Computed values

formula	symmetry	experimental value	method	D_calc [g/cm3]	E_compound − E_competing phases [meV/atom]	cohesive energy (E_coh) [eV/atom]	DOS at EF [per eV per atom]
zirconium silicide (ZrSi₂)	Fddd	ZrSi2 (C49, Cmcm): density = 4.9 g/cm³ (x-ray)	r²SCAN	4.92	131	5.53	0.32